Compound  Space group  Functional  Remark  Result
tetragonal LiYO$_{2}$  -  r2SCAN  -  conventional cell volume (Z = 4) 204.3 Å³; volume per atom 12.77 Å³
iridium monoboride  P$\bar{6}$m2  PBE  -  conventional cell volume (2 atoms) 21.80 Å³; volume per atom 10.90 Å³
Ga$_{5}$BAs$_{6}$  Pm  PET-OMAD-S (machine-learned potential)  -  conventional cell volume (12 atoms) 252.0 Å³; volume per atom 21.00 Å³
antifluorite magnesium plumbide  -  PBE+D3(BJ)  -  conventional cell volume 311.8 Å³; number of formula units Z 4
CoIrGe2  Pmc21  PBEsol  -  conventional cell volume (8 atoms) 110.5 Å³; volume per atom 13.82 Å³
Pb31TcSe32  I4/mmm  r²SCAN+rVV10  -  conventional cell volume (Z = 2) 3674 Å³; volume per atom 28.70 Å³
AgAlPo$_{2}$  I$\bar{4}$2d  HSE06+D3  -  conventional cell volume (16 atoms) 514.4 Å³
platinum  R$\bar{3}$m  OFR2  -  conventional cell volume (hexagonal axes) 136.6 Å³; number of atoms in the cell 9
Ag$_{4}$HfTe$_{4}$  Pbam  r2SCAN  -  conventional cell volume 492.1 Å³; number of formula units Z 2
HfTa$_{8}$Pt$_{8}$AuGa$_{9}$  P31m  r2SCAN  -  conventional cell volume 496.0 Å³; number of atoms in the cell 27; volume per atom 18.37 Å³
EuGa$_{2}$Se$_{4}$  Fddd  r²SCAN+D3  -  conventional cell volume 5797 Å³; number of formula units Z 32
MgCd$_{7}$Al$_{8}$Sb$_{8}$Te$_{8}$  P1  HSEsol  -  conventional cell volume (32 atoms) 991.7 Å³; volume per atom 30.99 Å³
zinc oxide  I4/m  MS-B86bl  -  conventional cell volume 233.1 Å³; number of formula units Z 8
BaZnF$_{5}$  Immm  r2SCAN  -  conventional cell volume 250.6 Å³; number of formula units Z 2
Ba$_{2}$SnMnO$_{6}$  Fm$\bar{3}$m  HSE06  not the ground state  conventional cell volume (40 atoms) 511.8 Å³
Ti6PdCd  Pm-3  HISS  -  conventional cell volume 132.5 Å³; number of atoms in the cell 8
Sr$_{6}$PbFe$_{4}$O$_{10}$Br$_{4}$Cl$_{2}$  P$\bar{4}$m2  r²SCAN+U  -  conventional cell volume 531.1 Å³; number of formula units Z 1
Lu2Pt5Si2  P4/mmm  HSE06  -  conventional cell volume (9 atoms) 150.0 Å³
SnSSe  P3m1  PET-OMAD-S+D3(BJ) (machine-learned potential)  -  conventional cell volume 134.7 Å³; number of atoms in the cell 6
ordered Zr$_{0.5}$Ti$_{1.5}$Ge  Fmm2  HSE06  -  conventional cell volume 409.4 Å³; number of atoms in the cell 24
LaNiSi  I4$_{1}$md  PET-OMat-S (machine-learned potential)  -  conventional cell volume (12 atoms) 244.5 Å³
ZnRu$_{2}$O$_{5}$  C2/c  r2SCAN  -  conventional cell volume (32 atoms) 345.6 Å³
Cu$_{14}$B$_{14}$PoSe$_{13}$S$_{14}$  P1  r²SCANh  -  conventional cell volume 874.7 Å³; number of atoms in the cell 56; volume per atom 15.62 Å³
Sr$_{2}$UCdO$_{6}$  Fm$\bar{3}$m  HSE06  -  conventional cell volume (Z = 4) 618.3 Å³